At the r2SCAN+rVV10 level, BeCd2ZnAs8 [#21] shows a volume of the conventional unit cell of 529.4 Å³, a number of formula units Z of 2 and a volume per atom of 22.06 Å³.
According to PET-MAD-S 1.6 (machine-learned potential), Hf3NbO8 [#115] has a volume of the unit cell of 130.8 Å³, a number of formula units Z of 1 and a volume per atom of 10.90 Å³.
According to r2SCAN, K2Pt3Te4 [#69] has a cell volume V (36 atoms) of 1108 Å³.
At the SevenNet-l3i5 (machine-learned potential) level, MgCdZn2O4 [#156] shows a volume of the conventional unit cell (8 atoms) of 107.6 Å³.
At the MACE-MPA-0 (machine-learned potential) level, Al8As3Sb5 [R3m] shows a cell volume V (hexagonal axes) of 1310 Å³, a number of formula units Z of 3 and a volume per atom of 27.28 Å³.
At the r2SCAN level, TiSn2PtSe8 [#12] shows a conventional cell volume of 608.7 Å³, a number of atoms in the cell of 24 and a volume per atom of 25.36 Å³.
At the LDA level, CdHg2ZnTe4 [#38] shows a volume of the conventional unit cell of 513.4 Å³ and a number of atoms in the cell of 16.
According to PET-OMAD-S (machine-learned potential), MoCu [#51] has a unit cell volume of 53.63 Å³ and a number of atoms in the cell of 4.
According to PBEsol, GaAl3N3P [#38] has a volume of the unit cell of 203.9 Å³ and a number of formula units Z of 2.
At the r2SCAN level, La2PdGe [P21/m] shows a volume of the unit cell of 216.1 Å³ and a number of atoms in the cell of 8.
According to PBE+D4, BiGaO3 [#12] has a unit cell volume of 272.0 Å³ and a number of atoms in the cell of 20.
According to vdW-DF-cx, 1T-TaSe2 has a cell volume (Z = 1) of 63.84 Å³ and a volume per atom of 21.28 Å³.
According to r2SCANh, InAlO2 [#166] has a volume of the unit cell (hexagonal axes) of 139.2 Å³ and a number of formula units Z of 3.
At the MACE-MPA-0 (machine-learned potential) level, Fe2NF [#166] shows a unit cell volume (hexagonal axes, 12 atoms) of 158.1 Å³ and a volume per atom of 13.17 Å³.
According to rSCAN, HfMn2Sb2 [I4/mmm] has a conventional cell volume of 201.1 Å³, a number of formula units Z of 2 and a volume per atom of 20.11 Å³.
According to r2SCAN, LaPd3Si [#74] has a cell volume (Z = 4) of 392.2 Å³ and a volume per atom of 19.61 Å³.
At the PBEsol level, HfMoC [#156] shows a conventional cell volume of 41.41 Å³ and a number of formula units Z of 1.
At the r2SCAN level, Pd12Sn3Ge [#123] shows a volume of the unit cell of 251.4 Å³ and a number of formula units Z of 1.
At the r2SCAN level, Sn5Si3 [#215] shows a unit cell volume of 233.1 Å³, a number of formula units Z of 1 and a volume per atom of 29.13 Å³.
According to PET-OMAD-S (machine-learned potential), In3BN2SbP [#8] has a conventional cell volume of 295.5 Å³ and a number of formula units Z of 2.
According to HISS+SOC, NbWIr6 [#187] has a conventional cell volume (8 atoms) of 114.2 Å³.
At the PET-OMat-S+D3(BJ) (machine-learned potential) level, BaSrAg2S2Se [Cm] shows a unit cell volume of 368.3 Å³ and a number of atoms in the cell of 14.
According to r2SCAN, Mg2In [#139] has a unit cell volume of 136.7 Å³ and a number of formula units Z of 2.
According to PBE+U, K2FeAs2O7 [#113] has a volume of the unit cell (Z = 2) of 422.2 Å³.